Calculated properties

C8H21NO4S (space group P-1, triclinic) by HSE06 -> theoretical bandgap energy 7.72 eV
CuO4PTl (space group C2/c, monoclinic), absolute temperature 600 K by r2SCAN -> 50% thermal conductivity accumulation frequency 71 cm⁻¹, 90% thermal conductivity accumulation frequency 417 cm⁻¹